First-principles data

Calculations on the V<sub>O</sub> defect in double perovskite NaCa<sub>2</sub>IO<sub>6</sub> (position 4e, fractional coordinates 0.18, 0.17, 0.45, with the crystal's decomposition phases as atomic reservoirs) with r²SCAN with HSE06 band edges (remark: further charges may be stable) yield a formation energy with Fermi level in mid gap of 1.96 eV. Calculations on nickel sulphate (NiSO<sub>4</sub>) [Cmcm] with r²SCAN+U yield a field gradient Vzz (Ni) of -3.75 ×10²¹ V/m², a field gradient's asymmetry (Ni) of 0.10, a quadrupole coupling size (Ni) of 14.7 MHz, a highest NQR line (Ni) of 7.35 MHz, a field gradient Vzz (S) of 1.07 ×10²¹ V/m² and a field gradient's asymmetry (S) of 0.84. Calculations on rhombohedral bismuth(III) iodide with HSE06+SOC yield a undoped Seebeck coefficient with scattering by density of states (900 K) of -937 μV/K. With hybrid DFT (HSE06), we obtain for Al on Hf's site in CuScHfS4 [Imma] a transition level above valence band (0/-1) of 0.01 eV and a transition level below conduction band (0/-1) of 0.89 eV. Calculations on Sc3Ga2 [I4/mcm] with DFT (r2SCAN) yield an electrons per atom (filled shells, Sc 3d) of 1.8, a band centre from the Fermi level (filled shells, Sc 3d) of -1.37 eV, an electrons per atom (filled shells, Ga 4s) of 1.2, a band centre from the Fermi level (filled shells, Ga 4s) of -6.33 eV, an electrons per atom (filled shells, Ga 4p) of 2.8 and a band centre from the Fermi level (filled shells, Ga 4p) of -1.79 eV. Calculations on the P<sub>Si</sub> defect in Li<sub>2</sub>MgSi [P-43m] with hybrid DFT (HSE06) yield a transition level above valence band (+1/0) of 0.48 eV and a transition level below conduction band (+1/0) of 0.02 eV. With DFT (r2SCAN), we obtain for CrPS3 [C2/m] a density of states within about 0.2 eV of the Fermi level of 0.311 states/eV per atom, a spin polarisation near the Fermi level of 37.48 % and a largest spin moment on one atom of 3.111 μB. With MACE-MPA-0 (machine-learned potential), we obtain for Gd<sub>3</sub>ScC [Pm-3m] a lowest optical phonon at the zone centre (negative if imaginary) of 78.37 cm⁻¹. Calculations on CaYAgSe<sub>3</sub> [P2<sub>1</sub>/m] (T = 300 K) with r²SCAN+rVV10 yield a frequency below which heat is carried (50%) of 31 cm-1 and a frequency below which heat is carried (90%) of 148 cm-1. With r²SCAN+DMFT at 600 K with a fixed double counting, we obtain for V<sub>16</sub>Fe<sub>32</sub>Al<sub>15</sub>Si [Im-3m] (double counting: fixed, bands: r2scan, kelvin: 600) a magnetic ions' share of the states at the poorer edge of the gap by DMFT, taken as 0 if there is no gap or a wide band sets it of 0.00 %. Calculations on FeAl [Imma] (at 2 GPa) with DFT-PBEsol yield a lowest optical phonon at the zone centre (negative if imaginary) of 178.6 cm⁻¹. Calculations on Yb<sub>4</sub>Si<sub>2</sub>O<sub>7</sub>S<sub>3</sub> [I4<sub>1</sub>/amd] with hybrid DFT (HSE06) yield a calculated least direct gap of 0.77 eV. Calculations on Ta on Y's site in Y3TaO7 [C2221] (site 8c at 0.23 0.27 0.26) with DD-RSH-CAM yield a transition level above valence band (+2/0) of 4.78 eV, a transition level below conduction band (+2/0) of 1.73 eV, a transition level above valence band (0/-1) of 4.96 eV, a transition level below conduction band (0/-1) of 1.54 eV, a transition level above valence band (-1/-2) of 5.17 eV and a transition level below conduction band (-1/-2) of 1.34 eV. With DFT (r2SCAN), we obtain for TiVMoAl [F-43m] an elastic constant (C11) of 224 GPa, an elastic constant (C12) of 123 GPa and an elastic constant (C44) of 89.4 GPa. Calculations on RhVS<sub>4</sub> [P2<sub>1</sub>/c] with r²SCAN+rVV10 yield a magnetic moment of 0.00 μB per atom. With hybrid DFT (HSE06), we obtain for YScBr<sub>3</sub> [C2/m] a calculated band gap of 1.06 eV. With r²SCAN+SOC, we obtain for YAsOSe2 [P4/nmm] a r2SCAN gap with the coupling of 0.13 eV. With DFT (r2SCAN), we obtain for La<sub>8</sub>Ir<sub>3</sub>Au<sub>3</sub>N [R-3m] a states at the Fermi level per eV per atom of its element (La 5d) of 0.57, a states at the Fermi level per eV per atom of its element (La 4f) of 0.071, a states at the Fermi level per eV per atom of its element (Ir 5d) of 0.094, a states at the Fermi level per eV per atom of its element (Au 5d) of 0.033 and a states at the Fermi level per eV per atom of its element (N 2p) of 0.14. With DFT (r2SCAN), we obtain for the (001) Nd<sub>5</sub>Ga<sub>3</sub> surface [I4/mcm] (Ga-terminated, with 2 Nd beneath and, on the other side, terminated by 2 Nd, with NdGa<sub>2</sub> beneath) a mean surface energy of 0.92 J/m² and a mean tensile surface stress averaged over directions of 0.0 N/m. With DFT (r2SCAN), we obtain for ZnAu<sub>2</sub>F<sub>8</sub> [P2<sub>1</sub>/c] a formation energy of -1.58 eV per atom. With r²SCAN+rVV10, we obtain for the (110) MgSnP<sub>2</sub> surface [I-42d] a surface ionization energy of 5.68 eV. With DFT (r2SCAN), we obtain for thorium disilicide (ThSi<sub>2</sub>) [I4<sub>1</sub>/amd] a ratio of the second-greatest to the greatest of the three principal plasma energies of 0.84, a share of sunlight that a flat surface absorbs of 31 %, a transmittance of daylight through a film 10 nm thick of 28 %, a plasmonic quality −ε1/ε2 at 633 nm of 0.82, a reflectance at 633 nm of 69 % and a contrast of the reflectance between polarisations at 633 nm of 23 points. With DFT-PBEsol, we obtain for TaRu<sub>2</sub>Pt [I-4m2] an elastic constant C13 of 211.3 GPa, an elastic constant C33 of 501.9 GPa, an elastic constant C44 of 210.0 GPa, a Drude plasma energy (mean over directions) of 4.576 eV, a Drude plasma energy (in the basal plane) of 4.713 eV and a Drude plasma energy (along c) of 4.288 eV. With DFT (r2SCAN), we obtain for CaPd2Si [Pnma] a permittivity at 633 nm (ε1) of 1.7 and a permittivity at 633 nm (ε2) of 16.